Computed values

ZnMnP2O7 (P21/c), at 300 K / r2SCAN+U / lattice thermal conductivity 3.0 W m⁻¹ K⁻¹ / lattice thermal conductivity without isotope scattering 3.0 W m⁻¹ K⁻¹ / κL at 100 nm grain size 2.3 W m⁻¹ K⁻¹ / lattice component of thermal diffusivity 1.2 mm²/s / volumetric heat capacity at constant volume 2.42 MJ/(m³ K) / heat-capacity-weighted anharmonic linewidth-to-frequency ratio in percent 2.7
LaPtSbO6 (P312), at 300 K / r2SCAN meta-GGA / lattice thermal conductivity 8.8 W m⁻¹ K⁻¹ / lattice thermal conductivity without isotope scattering 8.8 W m⁻¹ K⁻¹ / κL at 100 nm grain size 5.8 W m⁻¹ K⁻¹ / lattice component of thermal diffusivity 3.9 mm²/s / volumetric heat capacity at constant volume 2.24 MJ/(m³ K) / heat-capacity-weighted anharmonic linewidth-to-frequency ratio in percent 0.85
BaCoNb2O8 (P-1), at 600 K / r2SCAN+U / lattice thermal conductivity 1.1 W m⁻¹ K⁻¹ / lattice thermal conductivity without isotope scattering 1.1 W m⁻¹ K⁻¹ / κL at 100 nm grain size 1.1 W m⁻¹ K⁻¹ / lattice component of thermal diffusivity 0.43 mm²/s / volumetric heat capacity at constant volume 2.60 MJ/(m³ K) / heat-capacity-weighted anharmonic linewidth-to-frequency ratio in percent 7.7
DyMoB₄ (No. 55), at T = 300 K / r2SCAN meta-GGA / lattice thermal conductivity 32 W m⁻¹ K⁻¹ / lattice thermal conductivity without isotope scattering 35 W m⁻¹ K⁻¹ / κL at 100 nm grain size 10 W m⁻¹ K⁻¹ / lattice component of thermal diffusivity 12 mm²/s / volumetric heat capacity at constant volume 2.57 MJ/(m³ K) / heat-capacity-weighted anharmonic linewidth-to-frequency ratio in percent 0.38
Ca₂Ge₃O₈ (No. 12), at T = 600 K / r2SCAN meta-GGA / lattice thermal conductivity 3.9 W m⁻¹ K⁻¹ / lattice thermal conductivity without isotope scattering 3.9 W m⁻¹ K⁻¹ / κL at 100 nm grain size 3.1 W m⁻¹ K⁻¹ / lattice component of thermal diffusivity 1.2 mm²/s / volumetric heat capacity at constant volume 3.26 MJ/(m³ K) / heat-capacity-weighted anharmonic linewidth-to-frequency ratio in percent 5.5
In2S3 (P61), at 600 K / r2SCAN+rVV10 / phonon thermal conductivity along the a axis 1.0 W m⁻¹ K⁻¹ / lattice contribution to the b-axis thermal conductivity 1.0 W m⁻¹ K⁻¹ / lattice thermal conductivity along the c axis 1.3 W m⁻¹ K⁻¹
Zn2TeSe (P-4m2), at 300 K / r2SCAN+rVV10 / phonon thermal conductivity along the a axis 13 W m⁻¹ K⁻¹ / lattice contribution to the b-axis thermal conductivity 13 W m⁻¹ K⁻¹ / lattice thermal conductivity along the c axis 12 W m⁻¹ K⁻¹
AgGaGeSe₄ (No. 82), at T = 600 K / r2SCAN+rVV10 / lattice thermal conductivity 0.98 W m⁻¹ K⁻¹ / lattice thermal conductivity without isotope scattering 0.98 W m⁻¹ K⁻¹ / κL at 100 nm grain size 0.74 W m⁻¹ K⁻¹ / lattice component of thermal diffusivity 0.61 mm²/s / volumetric heat capacity at constant volume 1.61 MJ/(m³ K) / heat-capacity-weighted anharmonic linewidth-to-frequency ratio in percent 5.0
Sr₄SeS₃ (No. 123), at T = 300 K / r2SCAN+rVV10 / phonon thermal conductivity along the a axis 9.9 W m⁻¹ K⁻¹ / lattice contribution to the b-axis thermal conductivity 9.9 W m⁻¹ K⁻¹ / lattice thermal conductivity along the c axis 7.1 W m⁻¹ K⁻¹
antiperovskite Sr₃GeO (No. 62), at T = 300 K / r2SCAN+rVV10 / lattice thermal conductivity 2.0 W m⁻¹ K⁻¹ / lattice thermal conductivity without isotope scattering 2.0 W m⁻¹ K⁻¹ / κL at 100 nm grain size 1.6 W m⁻¹ K⁻¹ / lattice component of thermal diffusivity 1.3 mm²/s / volumetric heat capacity at constant volume 1.54 MJ/(m³ K) / heat-capacity-weighted anharmonic linewidth-to-frequency ratio in percent 2.7
kappa-Zr₉Mo₄O₃, at T = 300 K / r2SCAN meta-GGA (remark: metallic, and in good metals electrons carry most of the heat; the lattice part leaves out scattering by electrons, so may be too high) / phonon thermal conductivity along the a axis 8.8 W m⁻¹ K⁻¹ / lattice contribution to the b-axis thermal conductivity 8.8 W m⁻¹ K⁻¹ / lattice thermal conductivity along the c axis 12 W m⁻¹ K⁻¹
Ba₂P₂TeO₉ (No. 2), at T = 300 K / r2SCAN meta-GGA / phonon thermal conductivity along the a axis 1.4 W m⁻¹ K⁻¹ / lattice contribution to the b-axis thermal conductivity 1.6 W m⁻¹ K⁻¹ / lattice thermal conductivity along the c axis 1.4 W m⁻¹ K⁻¹
perovskite NdRhO₃, at T = 600 K / r2SCAN meta-GGA / lattice thermal conductivity 3.7 W m⁻¹ K⁻¹ / lattice thermal conductivity without isotope scattering 3.7 W m⁻¹ K⁻¹ / κL at 100 nm grain size 3.0 W m⁻¹ K⁻¹ / lattice component of thermal diffusivity 1.2 mm²/s / volumetric heat capacity at constant volume 3.19 MJ/(m³ K) / heat-capacity-weighted anharmonic linewidth-to-frequency ratio in percent 4.0
SrUP₂S₈ (No. 135), at T = 600 K / r2SCAN+rVV10 / lattice thermal conductivity 0.89 W m⁻¹ K⁻¹ / lattice thermal conductivity without isotope scattering 0.90 W m⁻¹ K⁻¹ / κL at 100 nm grain size 0.68 W m⁻¹ K⁻¹ / lattice component of thermal diffusivity 0.54 mm²/s / volumetric heat capacity at constant volume 1.64 MJ/(m³ K) / heat-capacity-weighted anharmonic linewidth-to-frequency ratio in percent 4.8
YMoN3 (Ama2), at 300 K / r2SCAN meta-GGA / phonon thermal conductivity along the a axis 8.5 W m⁻¹ K⁻¹ / lattice contribution to the b-axis thermal conductivity 4.1 W m⁻¹ K⁻¹ / lattice thermal conductivity along the c axis 3.8 W m⁻¹ K⁻¹
SrAlO(BO₃) (No. 56), at T = 600 K / r2SCAN meta-GGA / lattice thermal conductivity 1.3 W m⁻¹ K⁻¹ / lattice thermal conductivity without isotope scattering 1.3 W m⁻¹ K⁻¹ / κL at 100 nm grain size 1.3 W m⁻¹ K⁻¹ / lattice component of thermal diffusivity 0.48 mm²/s / volumetric heat capacity at constant volume 2.70 MJ/(m³ K) / heat-capacity-weighted anharmonic linewidth-to-frequency ratio in percent 6.2
MgTiTeO₆ (No. 163), at T = 300 K / r2SCAN meta-GGA / phonon thermal conductivity along the a axis 8.1 W m⁻¹ K⁻¹ / lattice contribution to the b-axis thermal conductivity 8.1 W m⁻¹ K⁻¹ / lattice thermal conductivity along the c axis 5.2 W m⁻¹ K⁻¹
Zn4MnSe5 (Cm), at 300 K / r2SCAN meta-GGA / lattice thermal conductivity 12 W m⁻¹ K⁻¹ / lattice thermal conductivity without isotope scattering 13 W m⁻¹ K⁻¹ / κL at 100 nm grain size 5.7 W m⁻¹ K⁻¹ / lattice component of thermal diffusivity 7.4 mm²/s / volumetric heat capacity at constant volume 1.70 MJ/(m³ K) / heat-capacity-weighted anharmonic linewidth-to-frequency ratio in percent 1.0
SrPtIrO₆ (No. 149), at T = 300 K / r2SCAN meta-GGA / phonon thermal conductivity along the a axis 11 W m⁻¹ K⁻¹ / lattice contribution to the b-axis thermal conductivity 11 W m⁻¹ K⁻¹ / lattice thermal conductivity along the c axis 3.5 W m⁻¹ K⁻¹
defect chalcopyrite mercury selenogallate, at T = 300 K / r2SCAN+rVV10 / lattice thermal conductivity 2.1 W m⁻¹ K⁻¹ / lattice thermal conductivity without isotope scattering 2.2 W m⁻¹ K⁻¹ / κL at 100 nm grain size 1.1 W m⁻¹ K⁻¹ / lattice component of thermal diffusivity 1.4 mm²/s / volumetric heat capacity at constant volume 1.54 MJ/(m³ K) / heat-capacity-weighted anharmonic linewidth-to-frequency ratio in percent 1.7
tetragonal LaOCl (P4/nmm), at 300 K / r2SCAN meta-GGA / phonon thermal conductivity along the a axis 6.9 W m⁻¹ K⁻¹ / lattice contribution to the b-axis thermal conductivity 6.9 W m⁻¹ K⁻¹ / lattice thermal conductivity along the c axis 2.1 W m⁻¹ K⁻¹
BaCa₂P₂ (No. 164), at T = 600 K / r2SCAN+rVV10 / lattice thermal conductivity 2.1 W m⁻¹ K⁻¹ / lattice thermal conductivity without isotope scattering 2.1 W m⁻¹ K⁻¹ / κL at 100 nm grain size 1.5 W m⁻¹ K⁻¹ / lattice component of thermal diffusivity 1.5 mm²/s / volumetric heat capacity at constant volume 1.33 MJ/(m³ K) / heat-capacity-weighted anharmonic linewidth-to-frequency ratio in percent 3.5
4H-stannic sulfide, at T = 600 K / r2SCAN+rVV10 / phonon thermal conductivity along the a axis 7.4 W m⁻¹ K⁻¹ / lattice contribution to the b-axis thermal conductivity 7.4 W m⁻¹ K⁻¹ / lattice thermal conductivity along the c axis 0.95 W m⁻¹ K⁻¹
matlockite-type calcium hydride bromide, at T = 600 K / r2SCAN+rVV10 / phonon thermal conductivity along the a axis 2.6 W m⁻¹ K⁻¹ / lattice contribution to the b-axis thermal conductivity 2.6 W m⁻¹ K⁻¹ / lattice thermal conductivity along the c axis 0.88 W m⁻¹ K⁻¹
Y2GeO5 (P21/c), at 300 K / r2SCAN meta-GGA / lattice thermal conductivity 4.3 W m⁻¹ K⁻¹ / lattice thermal conductivity without isotope scattering 4.3 W m⁻¹ K⁻¹ / κL at 100 nm grain size 3.0 W m⁻¹ K⁻¹ / lattice component of thermal diffusivity 1.8 mm²/s / volumetric heat capacity at constant volume 2.36 MJ/(m³ K) / heat-capacity-weighted anharmonic linewidth-to-frequency ratio in percent 2.0
Gd(SeO₃)Cl (No. 62), at T = 300 K / r2SCAN meta-GGA / lattice thermal conductivity 1.8 W m⁻¹ K⁻¹ / lattice thermal conductivity without isotope scattering 1.8 W m⁻¹ K⁻¹ / κL at 100 nm grain size 1.5 W m⁻¹ K⁻¹ / lattice component of thermal diffusivity 1.0 mm²/s / volumetric heat capacity at constant volume 1.76 MJ/(m³ K) / heat-capacity-weighted anharmonic linewidth-to-frequency ratio in percent 3.6
Sm₃RuO₇ (No. 38), at T = 300 K / r2SCAN meta-GGA / phonon thermal conductivity along the a axis 3.4 W m⁻¹ K⁻¹ / lattice contribution to the b-axis thermal conductivity 2.4 W m⁻¹ K⁻¹ / lattice thermal conductivity along the c axis 1.8 W m⁻¹ K⁻¹
HfNiGe (No. 216), at T = 300 K / r2SCAN meta-GGA / lattice thermal conductivity 20 W m⁻¹ K⁻¹ / lattice thermal conductivity without isotope scattering 21 W m⁻¹ K⁻¹ / κL at 100 nm grain size 8.6 W m⁻¹ K⁻¹ / lattice component of thermal diffusivity 8.4 mm²/s / volumetric heat capacity at constant volume 2.35 MJ/(m³ K) / heat-capacity-weighted anharmonic linewidth-to-frequency ratio in percent 0.55
boron thiophosphate (No. 23), at T = 600 K / r2SCAN+rVV10 / phonon thermal conductivity along the a axis 14 W m⁻¹ K⁻¹
CdSeO₄·H₂O (No. 14), at T = 300 K / r2SCAN meta-GGA / phonon thermal conductivity along the a axis 1.5 W m⁻¹ K⁻¹ / lattice contribution to the b-axis thermal conductivity 1.6 W m⁻¹ K⁻¹ / lattice thermal conductivity along the c axis 1.2 W m⁻¹ K⁻¹
CaSnO₂S (No. 99), at T = 300 K / r2SCAN meta-GGA / phonon thermal conductivity along the a axis 16 W m⁻¹ K⁻¹ / lattice contribution to the b-axis thermal conductivity 16 W m⁻¹ K⁻¹ / lattice thermal conductivity along the c axis 9.4 W m⁻¹ K⁻¹
NiFeSe4 (P21/c), at 600 K / r2SCAN meta-GGA / phonon thermal conductivity along the a axis 5.1 W m⁻¹ K⁻¹ / lattice contribution to the b-axis thermal conductivity 5.4 W m⁻¹ K⁻¹ / lattice thermal conductivity along the c axis 5.5 W m⁻¹ K⁻¹